Calculated properties

We ran SevenNet-l3i5 (machine-learned potential) on GdNbSe4 (#15) and found that its cell volume V is 615.0 Å³ and its number of formula units Z is 4.

When K2OsF5Br (#107) is calculated with RPBE, the unit cell volume is 411.0 Å³, the number of atoms in the cell is 18 and the volume per atom is 22.83 Å³.

When RuW2C2N (#38) is calculated with r2SCAN meta-GGA, the volume of the conventional unit cell is 121.9 Å³ and the number of atoms in the cell is 12.

When Mg4AlSn (P4/mmm) is calculated with r2SCAN meta-GGA, the volume of the unit cell (Z = 1) is 149.5 Å³.

When Y2Zn5Ga3 (#115) is calculated with r2SCAN meta-GGA, the volume of the unit cell (10 atoms) is 179.1 Å³ and the volume per atom is 17.91 Å³.

We ran SevenNet-0 (machine-learned potential) on Na4IrO4 (#87) and found that its cell volume V is 256.3 Å³ and its number of atoms in the cell is 18.

When InGa5As5Sb (#156) is calculated with HISS, the unit cell volume is 291.4 Å³ and the number of atoms in the cell is 12.

When YMgInGa (#47) is calculated with r2SCAN meta-GGA, the cell volume V is 88.48 Å³, the number of formula units Z is 1 and the volume per atom is 22.12 Å³.

We ran SOGGA on HfTiWCu (#44) and found that its volume of the unit cell (Z = 2) is 126.5 Å³.

When Hg3InGa2Te3I3 (P31m) is calculated with MACE-MPA-0+D3(BJ) (machine-learned potential), the unit cell volume (12 atoms) is 405.5 Å³.

When NaCl-type HgTe is calculated with GGA-PBEsol, the volume of the unit cell (Z = 4) is 217.0 Å³ and the volume per atom is 27.12 Å³.

We ran GGA-PBE on ordered Rb0.8K0.2Au (#87) and found that its unit cell volume is 883.6 Å³ and its number of atoms in the cell is 20.

When YSn3 (#225) is calculated with GGA-PBEsol, the volume of the conventional unit cell (Z = 4) is 426.2 Å³ and the volume per atom is 26.64 Å³.

We ran r2SCAN+rVV10+SOC on ZrSn2S2Se4 (#12) and found that its unit cell volume (18 atoms) is 455.1 Å³.

When TaNi3 (Pmmn) is calculated with EAM (force field), the volume of the unit cell is 95.45 Å³ and the number of atoms in the cell is 8.

When ZrTa2Nb2 (#166) is calculated with r2SCAN meta-GGA, the unit cell volume (hexagonal axes) is 282.9 Å³ and the number of atoms in the cell is 15.